{"compound": "orthorhombic CaAgAsO4", "space_group": "Cmcm", "system": "T = 300 K", "method": "r²SCAN", "force from third-order IFCs as % of that from second-order IFCs at classical thermal displacements": 18, "4ph percentage of the scattering rate of heat-carrying modes": 17, "percentage contribution of tunneling to thermal conductivity": 15}
{"compound": "monoclinic PbC2O4", "space_group": "C2/c", "system": "fixed SnC2O4 cell", "method": "mBJ", "calculated bandgap [eV]": 4.38}
{"compound": "orthorhombic MoNi3", "space_group": "Pmmn", "method": "r²SCAN", "volume-normalised absorption cross-section of a small spherical particle in water over 400–700 nm [μm²/μm³]": 6.6, "volume-normalised absorption cross-section of a small spherical particle in water over 700–1350 nm [μm²/μm³]": 2.5}
{"compound": "orthorhombic Pb2HCl5", "space_group": "Cmcm", "method": "r2SCAN+rVV10", "E_hull [meV atom⁻¹]": 131, "atomisation energy per atom [eV atom⁻¹]": 3.01, "mass per unit volume [g cm⁻³]": 3.84, "SOC-corrected formation energy [eV atom⁻¹]": -1.047}
{"compound": "triclinic C15H16O2S", "space_group": "P-1", "method": "r2SCAN+rVV10", "electron effective mass for density of states calculations [m0]": 4.8, "CB effective density of states at 300 K [per cm³]": 2.7e+20, "splitting between the lowest and second-lowest conduction bands [eV]": 0.08, "m_h [m0]": 20, "m_dh* [m0]": 9.4, "N_V (300 K) [per cm³]": 7.3e+20}
{"compound": "triclinic C10H8O3", "space_group": "P-1", "method": "r2SCAN+rVV10", "hole effective mass at 19° from the normal to the bc plane [m0]": 4.0, "m_h* (12° from c*) [m0]": 8.5, "hole effective mass at 15° from the b axis [m0]": 16}
{"compound": "Ti (0001)/YF3 (111) stack", "method": "r2SCAN+rVV10", "vertical distance across the interface [Å]": 1.55}
{"compound": "monoclinic Mg3Se2S", "space_group": "Cc", "method": "r2SCAN+rVV10", "averaged Mg self-IFC [N/m]": 104, "averaged Se self-IFC [N/m]": 116, "averaged S self-IFC [N/m]": 123}
{"compound": "monoclinic TlOsTaO6", "space_group": "Cm", "method": "HSE", "calculated minimum vertical gap between the valence and conduction bands [eV]": 0.97}
{"compound": "hexagonal Hf2NbZn6", "space_group": "P6/mmm", "method": "r²SCAN", "avg. Im ε_inter for λ from 800 to 2500 nm": 27}
{"compound": "rhombohedral Sc2RhZn3", "space_group": "R-3m", "method": "r²SCAN", "shear modulus [GPa]": 53.2, "Young's modulus [GPa]": 139, "Poisson ratio": 0.30, "mass per unit volume [g cm⁻³]": 6.63, "bulk modulus B [GPa]": 116, "universal anisotropy index A^U": 0.43}
{"compound": "orthorhombic Cu6InGe", "space_group": "Pmm2", "method": "r²SCAN", "K_0 [GPa]": 134}